Simulation summary

Formula  Symmetry  Case  Functional  Remark  Result
Na on AlSb(001)  -  -  r²SCAN  -  γ_int -0.87 J/m2
GaCdCuS3  Cm, #8  -  HSE06  doubtful: it includes the strain energy of another functional's geometry  heat of formation -0.70 eV atom⁻¹
AlInBeSe4  I-4, #82  -  r²SCAN  -  density-of-states mass of conduction electrons 0.26 m₀; N_c at 300 K 3.4e+18 per cm³; E_CB2 − E_CB1 0.95 eV; hole effective mass m_p* 0.92 m₀; hole density-of-states effective mass 2.5 m₀; effective density of states at the valence band edge at 300 K 9.9e+19 per cm³
β-Ga2O3  -  interstitial Al diffusion, q=+3  HSE06  this method missed its lab check  migration energy E_m parallel to [0 0 1] 0.82 eV
Ca2AlRuO6  C2/m  99Ru Mössbauer spectrum  r²SCAN  -  isomeric shift of ruthenium referred to Ru metal 0.06 mm/s; Ru quadrupole interaction eQV_zz 0.05 mm/s; EFG tensor eigenvalue V_zz for Ru 0.62 ×10²¹ V/m²; electric field gradient asymmetry η at the ruthenium nucleus 0.92
TaPaNa2N4  P2/m, #10  -  r²SCAN  -  occupation n_2p per N atom 4.1; barycentre of the filled part of the N 2p band referenced to the valence band edge E_v -2.75 eV
Ir2MgSi  Cmcm, #63  -  r²SCAN  metallic, and in good metals electrons carry most of the heat  bulk-to-shear modulus ratio 2.14; longitudinal speed of sound 5.02 km s⁻¹; shear-wave speed c_s 2.70 km s⁻¹; average sound velocity 3.01 km s⁻¹; Debye temperature θ_D 370 K; glass limit of κ_lat 0.99 W/m·K
Si2Se3S  Cm  -  r2SCAN+rVV10  -  constant-volume specific heat capacity at 298 K 0.398 J/(g K)
Sr3SiO5(110) (P4/ncc) on a HfO2(210) (Pca21) substrate  -  -  r2SCAN+rVV10  -  ideal work of separation (W_sep) 1.53 J/m2; shortest interatomic distance across the interface 1.97 Å; interfacial dipole shift -2.35 eV
Ir2ZrHfSr  I-4m2, #119  -  r²SCAN  -  ρλ product along the least favorable axis 22.5 ×10⁻¹⁶ Ω m²
Mo4ZrHf  F-43m, #216  -  r²SCAN  without LO-TO splitting  ω_max(Γ) 327 1/cm
NpLi2NaI6  R3, #146  -  r2SCAN+rVV10  -  effective density of states at the valence band edge at 300 K 2e+20 per cm³; VB1–VB2 splitting in the spin channel of the VBM 0.06 eV; ΔE to VB top of opposite spin 1.16 eV
C20H12Cd3N14S6  P-1, #2  (11-1) face, terminated by S over S and HS  r2SCAN+rVV10  -  Δz of surface S (positive away from the slab center) 0.00 Å
AuCu2PS4  I-42m, #121  -  r²SCAN  -  EFG tensor eigenvalue V_zz for S 16.8 ×10²¹ V/m²; electric field gradient asymmetry η at the sulfur nucleus 0.11; magnitude of the S quadrupole coupling constant 28.2 MHz; highest pure quadrupole resonance frequency of sulfur 14.1 MHz
Al5Be20Co4V  I-4, #82  -  r²SCAN  -  average volume per atom 9.0 A^3/atom
VRaSeS2  Amm2, #38  -  r2SCAN+rVV10  -  Ra 6d partial density of states at the Fermi level per eV per Ra atom 0.053; V 3d partial density of states at the Fermi level per eV per V atom 1.15; Se 4p partial density of states at the Fermi level per eV per Se atom 0.38; S 3p partial density of states at the Fermi level per eV per S atom 0.25
BeGdRbF6  P21/m, #11  -  r²SCAN  -  magnetic Curie temperature 0.021 K; MFA critical temperature T_c 0.077 K; T_CW 0.077 K; magnon bandwidth W 0.013 meV
CuPtNi  I4mm, #107  -  r²SCAN  -  Ni 3d partial density of states at the Fermi level per eV per Ni atom 1.62; Pt 5d partial density of states at the Fermi level per eV per Pt atom 0.65; Cu 3d partial density of states at the Fermi level per eV per Cu atom 0.24
HfNiSi  Pnma  holes  HSE06 + SOC  -  S (600 K, doping 1e+18 cm⁻³) -34 μV K⁻¹; S (600 K, doping 1e+19 cm⁻³) -33 μV K⁻¹; S (600 K, doping 1e+20 cm⁻³) -18 μV K⁻¹; S (600 K, doping 1e+21 cm⁻³) 49 μV K⁻¹
Pa4Y3CeC8  R-3m, #166  (01-12) face  r²SCAN  on the CeYPa2C4 side of (01−12), next to C, Ce, Pa and Y  dissociative chemisorption energy of N2 with fragments on neighbouring sites at the r²SCAN level -2.02 eV
SnPdAg2F8  P-1, #2  (010) face, terminated by Ag over F, from the bulk band edges  HSE06  -  VBM depth below vacuum 7.62 eV
Al4NiLu2Si2  I4/mmm, #139  -  MACE-MPA-0 (machine-learned potential)  -  bulk modulus 99 GPa
LaCuTeS  P21/c  S on Te's site, in the growth that favours it most  r2SCAN with HSE06 band edges  -  formation energy (charge 0, Fermi level at VBM) 0.30 eV
CoBaP2O7  P-1, #2  at 600 K  r2SCAN+U  -  50% thermal conductivity accumulation frequency at 100 nm grain size 54 1/cm; 90% thermal conductivity accumulation frequency at 100 nm grain size 539 1/cm